Computed values

Compound	Space group	Theory	Remark	Result
tetragonal Cd2HgCaSe4(001)	I-42m	r²SCAN+rVV10	perhaps lowered by a distortion	surface energy 0.42 J/m2
hexagonal PdNiSi	P-62m	r²SCAN+SOC	The undoped crystal's own electrons and holes change the coefficient by 10 μV/K or more up to 10²¹ per cm³ at 300 K, up to 10²¹ at 600 K and up to 10²¹ at 900 K, and the second set's often at heavier doping and lower temperature too. Those values hang on the overlap, and on giving electrons and holes the same relaxation time	undoped Seebeck coefficient (a, 300 K) 5 μV/K; undoped Seebeck coefficient (a, 600 K) 9 μV/K; undoped Seebeck coefficient (a, 900 K) 10 μV/K; undoped Seebeck coefficient (c, 300 K) 17 μV/K; undoped Seebeck coefficient (c, 600 K) 34 μV/K; undoped Seebeck coefficient (c, 900 K) 45 μV/K